Simulation summary

At the DFT-r2SCAN level, CaNpP2 (R-3m) shows a N(E_F) with SOC of 0.53 per eV per atom. At the DFT-r2SCAN level, hexagonal MnPtGa (P63/mmc) shows a N(E_F) with SOC of 0.31 per eV per atom. At the r2SCAN+U level, double perovskite ReNiSr2O6 shows a N(E_F) with SOC of 0.33 per eV per atom. According to DFT-r2SCAN, PtIrHfSc (F-43m) has a N(E_F) with SOC of 0.67 per eV per atom and an E_coh with spin-orbit coupling of 6.46 eV per atom. At the DFT-r2SCAN level, InHf3 (Pm-3m) shows a N(E_F) with SOC of 0.75 per eV per atom. According to DFT-r2SCAN, Sn2In6Mg (P-3m1) has a N(E_F) with SOC of 0.33 per eV per atom. At the r2SCAN+rVV10 level, Bi2RhMg6 (Immm) shows a N(E_F) with SOC of 0.25 per eV per atom. At the DFT-r2SCAN level, Au3Pd4Fe (P4/mmm) shows a N(E_F) with SOC of 0.50 per eV per atom.